According to DFT (r2SCAN), NiLuSrH5 (P2_1/m) has a volume of the unit cell of 172.3 Å³ and a number of atoms in the cell of 16.
According to PET-OMat (a learned potential that was trained on PBE), at its own relaxed structure and not DFT's, CaF2 (Fm-3m) has a volume of the unit cell of 167.9 Å³ and a number of atoms in the cell of 12.
At the DFT-PBEsol level, HgPbSe2 (R-3m) shows a volume of the unit cell (hexagonal axes, 12 atoms) of 305.4 Å³.
At the vdW-DF-cx level, GeHfO3 (R3m) shows a volume of the unit cell (hexagonal axes, 15 atoms) of 210.4 Å³ and a volume per atom of 14.03 Å³.
According to AM05, Al3Pt2 (P-3m1) has a volume of the unit cell of 79.16 Å³ and a number of atoms in the cell of 5.
According to optB86b-vdW, TeSe (P3_121) has a volume of the unit cell of 173.8 Å³, a number of atoms in the cell of 6 and a volume per atom of 28.96 Å³.
At the r2SCAN+rVV10 level, MnCaCs2Br6 (P-3m1) shows a volume of the unit cell (Z = 1) of 339.3 Å³.
At the r2SCAN+rVV10 level, ordered Sn0.5Ge0.5Se (R3m) shows a volume of the unit cell (hexagonal axes) of 300.6 Å³ and a number of atoms in the cell of 12.
At the DFT (r2SCAN) level, SnNF (F-43m) shows a volume of the unit cell (12 atoms) of 142.2 Å³ and a volume per atom of 11.85 Å³.
According to MACE-MPA-0 (machine-learned potential), Sn2PbCaO6 (P4/mmm) has a volume of the unit cell (10 atoms) of 136.6 Å³ and a volume per atom of 13.66 Å³.
At the vdW-DF-cx level, In2CH2 (I-4m2) shows a volume of the unit cell (10 atoms) of 188.1 Å³.
According to DFT-PBEsol, TaVO4 (P2_1/c) has a volume of the unit cell of 130.4 Å³ and a number of formula units Z of 2.
At the DFT-PBEsol level, Zn4AgLi3Pd4Ba4 (R3m) shows a volume of the unit cell (hexagonal axes, Z = 3) of 1133 Å³.
According to vdW-DF2, Ag2Rh2Ca3SrN2 (Fmmm) has a volume of the unit cell of 856.2 Å³ and a number of formula units Z of 4.
According to DFT (r2SCAN), KSbTe2 (C2/c) has a volume of the unit cell (16 atoms) of 653.4 Å³.
According to rev-vdW-DF2, AlBaSiH (P3m1) has a volume of the unit cell of 84.12 Å³ and a number of atoms in the cell of 4.
At the DFT-PBEsol level, ZnTe shows a volume of the unit cell of 223.5 Å³ and a number of formula units Z of 4.
According to DFT (r2SCAN), PdPt3Se3Te (Pm) has a volume of the unit cell (8 atoms) of 183.3 Å³.
According to optPBE-vdW, Ga2Al2CoRuSc3 (Pm) has a volume of the unit cell (Z = 1) of 151.7 Å³.
At the PBE+D3(BJ) level, SnSSe (P-3m1) shows a volume of the unit cell (Z = 2) of 138.1 Å³.
At the DFT (r2SCAN) level, Li2AgLuCl6 (C2/m) shows a volume of the unit cell (Z = 2) of 455.4 Å³ and a volume per atom of 22.77 Å³.
According to r2SCAN+U, AlMnLaO4 (P1) has a volume of the unit cell (Z = 11) of 872.4 Å³.
At the PET-MAD-S 1.6 (machine-learned potential) level, SnAu2Y2 (P4_2/mnm) shows a volume of the unit cell (20 atoms) of 468.7 Å³.
At the hybrid DFT (HSE06) level, Pb2RbF5 (Immm) shows a volume of the unit cell of 309.0 Å³ and a number of atoms in the cell of 16.